First-principles data

SbBN2 in P-6m2, no. 187 was studied in optB88-vdW, where its unit cell volume equals 50.17 Å³, its number of formula units Z equals 1 and its volume per atom equals 12.54 Å³.
Sc3Ag3ReSe8 in R-3m was studied in r2SCAN meta-GGA, where its unit cell volume (hexagonal axes, Z = 3) equals 1036 Å³.
ClO2F in P212121, no. 19 was studied in r2SCAN+rVV10, where its unit cell volume (16 atoms) equals 237.6 Å³.
Within r2SCAN meta-GGA, NaBa4B3N6 in Im-3m, no. 229 is found to have a unit cell volume of 495.6 Å³, a number of atoms in the cell of 28 and a volume per atom of 17.70 Å³.
Within DFT (PBEsol), HfCdGa2 in P4/mmm is found to have a unit cell volume (4 atoms) of 70.46 Å³.
Within DFT (PBEsol), MgHg4Se5 in I-4m2, no. 119 is found to have a unit cell volume (20 atoms) of 568.6 Å³.
GeSi3O8 in P-4, no. 81 was studied in r2SCAN meta-GGA, where its unit cell volume equals 680.4 Å³, its number of atoms in the cell equals 36 and its volume per atom equals 18.90 Å³.
simple cubic Sn was studied in PET-OMat-S (machine-learned potential), where its unit cell volume equals 29.43 Å³ and its number of atoms in the cell equals 1.
Mg5RhPd5Bi in P4/nmm was studied in r2SCAN meta-GGA, where its unit cell volume equals 394.1 Å³ and its number of formula units Z equals 2.
BeAlON in R3m was studied in HSE06 hybrid DFT, where its unit cell volume (hexagonal axes) equals 106.9 Å³, its number of formula units Z equals 3 and its volume per atom equals 8.910 Å³.
Within DFT (PBE), KAuCd4As2 in R-3m, no. 166 is found to have a unit cell volume (hexagonal axes) of 654.5 Å³, a number of formula units Z of 3 and a volume per atom of 27.27 Å³.
Au10SnBi in C2, no. 5 was studied in MACE-MPA-0 (machine-learned potential), where its unit cell volume (24 atoms) equals 468.9 Å³.
AuNb(PO4)2 in C2/m was studied in r2SCAN meta-GGA, where its unit cell volume (24 atoms) equals 386.4 Å³ and its volume per atom equals 16.10 Å³.
TiCo4Ga in F-43m, no. 216 was studied in mBEEF (remark: doubtful), where its unit cell volume equals 288.7 Å³ and its number of atoms in the cell equals 24.
Ta3Cr in P4/mmm was studied in optPBE-vdW, where its unit cell volume (Z = 1) equals 66.77 Å³ and its volume per atom equals 16.69 Å³.
Within MACE-MPA-0 (machine-learned potential), TaWCN in Pmm2, no. 25 is found to have a unit cell volume of 42.27 Å³ and a number of atoms in the cell of 4.
Within r2SCAN meta-GGA, Y3Ni6Zn2 in Im-3m, no. 229 is found to have a unit cell volume of 690.4 Å³, a number of atoms in the cell of 44 and a volume per atom of 15.69 Å³.
Ag2BrCl in Cmmm, no. 65 was studied in AM05, where its unit cell volume (16 atoms) equals 466.6 Å³.
TcCoSi4 in I4/mcm, no. 140 was studied in r2SCAN meta-GGA, where its unit cell volume (Z = 4) equals 313.7 Å³ and its volume per atom equals 13.07 Å³.
Within PET-OMAD-S (machine-learned potential), ScAsS2 in C2/c, no. 15 is found to have a unit cell volume of 338.4 Å³ and a number of atoms in the cell of 16.
Within r2SCAN meta-GGA, Sc2ON in P63/mmc, no. 194 is found to have a unit cell volume of 90.72 Å³, a number of formula units Z of 2 and a volume per atom of 11.34 Å³.
Mo2CrTiN4 in P-3m1, no. 164 was studied in r2SCAN meta-GGA, where its unit cell volume (8 atoms) equals 75.58 Å³ and its volume per atom equals 9.448 Å³.
rutile HfO2 was studied in PET-OMAD-S (machine-learned potential), where its unit cell volume (Z = 2) equals 74.25 Å³.
Hf2GeN4 in Imma, no. 74 was studied in r2SCAN meta-GGA, where its unit cell volume (Z = 8) equals 681.5 Å³.